DFT results

With r2SCAN meta-GGA, we obtain for BaSiSe₃ [No. 12] a volume of the conventional unit cell (Z = 4) of 583.7 Å³. Calculations on Zr₃Rh₂Pd [No. 65] with r2SCAN meta-GGA yield a volume of the conventional unit cell of 215.4 Å³, a number of atoms in the cell of 12 and a volume per atom of 17.95 Å³. With r2SCAN meta-GGA, we obtain for Cu₆ZnSn [No. 25] a conventional cell volume of 103.6 Å³ and a number of atoms in the cell of 8. With PET-MAD-S 1.6+D3(BJ) (machine-learned potential), we obtain for 3R-Lu₂CCl₂ a unit-cell volume (hexagonal axes, 15 atoms) of 300.4 Å³.